Computed values

When Ag$_2$Au (C2/m) is calculated with r2SCAN, the worst-axis ρ$_{0λ}$ is 11.1 ×10⁻¹⁶ Ω m².

We ran r2SCAN on Ba$_6$Zn$_2$Al (Immm) and found that its worst-axis ρ$_{0λ}$ is 70.2 ×10⁻¹⁶ Ω m² and its degree of transport spin polarisation is -7 %.

We ran r2SCAN on W$_3$Mo$_2$Cr (Cmmm) and found that its worst-axis ρ$_{0λ}$ is 11.0 ×10⁻¹⁶ Ω m² and its degree of transport spin polarisation is -15 %.

When BiReO$_4$ (Cmcm) is calculated with r2SCAN, the worst-axis ρ$_{0λ}$ is 673 ×10⁻¹⁶ Ω m².

When LaCo$_2$Ga$_2$ (Fmmm) is calculated with r2SCAN, the worst-axis ρ$_{0λ}$ is 54.3 ×10⁻¹⁶ Ω m².

When Au$_2$BiAs (R-3m) is calculated with r2SCAN, the worst-axis ρ$_{0λ}$ is 13.5 ×10⁻¹⁶ Ω m².

We ran r2SCAN on ScNbP (Pnma) and found that its worst-axis ρ$_{0λ}$ is 40.5 ×10⁻¹⁶ Ω m².

We ran r2SCAN on Pt$_2$ZnGa$_4$ (R-3m) and found that its worst-axis ρ$_{0λ}$ is 21.2 ×10⁻¹⁶ Ω m².